Calculated properties

crystal  symmetry  case  theory  remark  result  measured
zinc-blende ZnSe  F-43m, no. 216  point defect $\mathrm{Fe_{Zn}}$  HSE06  -  transition level above valence band (+1/0) 0.33 eV; transition level below conduction band (+1/0) 2.09 eV  ZnSe (F-43m): defect level above the valence band 1.25 eV (for Fe, donor (0/+), substitutional on cation site), defect level above the valence band 1.1 eV (for Fe, donor (0/+), substitutional on cation site)
CaO$_7$Si$_2$Zr  C2, no. 5  point defect $\mathrm{Li_{Ca}}$  DD-RSH-CAM  further charges may be stable  transition level above valence band (0/-1) 2.36 eV; transition level below conduction band (0/-1) 6.33 eV  -
monoclinic Ga2S3  Cc  F on S's site, site 4a at 0.2 0.09 0.63  r²SCAN with HSE06 band edges  -  transition level above valence band (+1/-1) 1.87 eV; transition level below conduction band (+1/-1) 1.08 eV  -
strontium selenate (SrSeO$_4$)  P2$_1$/c, no. 14  point defect $\mathrm{Sm_{Sr}}$  r²SCAN with HSE06 band edges  4f levels left out  transition level above valence band (+1/-1) 4.39 eV; transition level below conduction band (+1/-1) 1.58 eV  -
Na2LuMoO4(PO4)  Ibca  interstitial H  HSE06  -  transition level above valence band (+1/0) 4.42 eV; transition level below conduction band (+1/0) 1.29 eV; transition level above valence band (0/-1) 4.79 eV; transition level below conduction band (0/-1) 0.92 eV  -
chalcostibite CuSbS2  Pnma  F on S's site, site 4c at 0.38 0.25 0.6  HSE06  further charges may be stable  transition level above valence band (+1/-1) 1.04 eV; transition level below conduction band (+1/-1) 0.58 eV  -
zinc-blende gallium(III) antimonide  F-43m, no. 216  point defect $\mathrm{V_{Sb}}$  r2SCAN  v_Sb can rearrange into a lower defect; at or just beyond a band edge in HSE06  transition level above valence band (+3/+1) -0.31 eV  -
aluminium thiophosphate (AlPS$_4$)  P-42c, no. 112  point defect $\mathrm{Cl_{S}}$  HSE06  -  transition level above valence band (+1/0) 1.20 eV; transition level below conduction band (+1/0) 2.52 eV; transition level above valence band (0/-1) 1.96 eV; transition level below conduction band (0/-1) 1.77 eV  -
Al2Se3  Cc  Dy on Al's site, site 4a at 0.03 0.25 0.5  r²SCAN+rVV10 with HSE06 band edges  4f levels left out  transition level above valence band (+1/0) 0.35 eV; transition level below conduction band (+1/0) 2.62 eV; transition level above valence band (0/-2) 2.79 eV; transition level below conduction band (0/-2) 0.17 eV  -
sodalite-type Mg$_4$N$_{12}$P$_6$S  -  point defect $\mathrm{H_{i}}$  DD-RSH-CAM  -  transition level above valence band (+1/-1) 4.90 eV; transition level below conduction band (+1/-1) 2.66 eV  -
WMoS4  P-6m2  Re on Mo's site  r²SCAN+rVV10 with HSE06 band edges  -  transition level above valence band (+1/0) 0.91 eV; transition level below conduction band (+1/0) 0.46 eV  -
CdInPS  R3m  Sn on In's site  DD-RSH-CAM  -  transition level above valence band (+1/0) 1.77 eV; transition level below conduction band (+1/0) 0.01 eV  -
KNaS  Pnma, no. 62  point defect $\mathrm{F_{S}}$  HSE06  -  transition level above valence band (+1/0) 2.94 eV; transition level below conduction band (+1/0) 0.67 eV  -
rock-salt scandium(III) nitride  Fm-3m, no. 225  point defect $\mathrm{Zr_{Sc}}$  HSE06  further charges may be stable  transition level above valence band (+1/0) 0.92 eV; transition level below conduction band (+1/0) 0.00 eV  -
hexagonal gallium mononitride  -  nearest-neighbor $\mathrm{N_{i}}$–$\mathrm{N_{i}}$ pair  HSE06  -  transition level above valence band (+2/+1) 1.79 eV; transition level below conduction band (+2/+1) 1.41 eV; transition level above valence band (+1/0) 2.31 eV; transition level below conduction band (+1/0) 0.88 eV  -
AlCuS$_4$Zn$_2$  I-42m, no. 121  point defect $\mathrm{Al_{Zn}}$  HSE06  further charges may be stable  transition level above valence band (+1/-1) 2.98 eV; transition level below conduction band (+1/-1) 0.10 eV  -
Na$_3$O$_3$Sb  I-43m, no. 217  point defect $\mathrm{Ce_{Na}}$  r²SCAN with HSE06 band edges  -  transition level above valence band (0/-1) 3.03 eV; transition level below conduction band (0/-1) 1.06 eV; transition level above valence band (-1/-2) 3.90 eV  -
GaInS$_3$  Cmc2$_1$, no. 36  point defect $\mathrm{V_{In}}$  HSE06  further charges may be stable  transition level above valence band (+3/+1) 0.34 eV; transition level below conduction band (+3/+1) 2.43 eV; transition level above valence band (+1/-1) 1.43 eV; transition level below conduction band (+1/-1) 1.34 eV; transition level above valence band (-1/-3) 1.87 eV; transition level below conduction band (-1/-3) 0.90 eV  -
monoclinic zirconium(IV) oxide  P2$_1$/c, no. 14  nearest-neighbor $\mathrm{O_{i}}$–$\mathrm{Nb_{Zr}}$ pair  HSE06  -  transition level above valence band (-1/-2) 4.20 eV; transition level below conduction band (-1/-2) 1.00 eV  -
lanthanum diarsenide (LaAs$_2$)  Cc, no. 9  point defect $\mathrm{S_{As}}$, Wyckoff site 4a, x = 0.2, y = 0.38, z = 0.1  HSE06  further charges may be stable  transition level above valence band (+1/0) 1.04 eV; transition level below conduction band (+1/0) 0.01 eV  -
lanthanum calcium oxoborate (Ca$_4$LaO(BO$_3$)$_3$)  Cm, no. 8  point defect $\mathrm{N_{O}}$, at (0.32, 0.27, 0.95) on the 4b Wyckoff position  r²SCAN with HSE06 band edges  -  transition level above valence band (+1/0) 0.72 eV; transition level below conduction band (+1/0) 5.34 eV; transition level above valence band (0/-1) 2.52 eV; transition level below conduction band (0/-1) 3.54 eV  -
alpha-stannous selenide  -  point defect $\mathrm{Li_{Sn}}$  r²SCAN+rVV10 with HSE06 band edges  -  transition level above valence band (0/-1) 0.01 eV  -
monoclinic hafnium(IV) oxide  P2$_1$/c, no. 14  nearest-neighbor $\mathrm{Ta_{Hf}}$–$\mathrm{In_{Hf}}$ pair  PBE0  -  transition level above valence band (+1/0) 0.72 eV; transition level above valence band (0/-1) 5.17 eV; transition level above valence band (-1/-2) 5.80 eV  -
cubic BAs  F-43m  C on As's site next to a vacancy of As  r2SCAN  C_As–v_As(0) can rearrange into a lower defect; C_As–v_As(-1) can rearrange into a lower defect  transition level above valence band (0/-1) 0.81 eV  -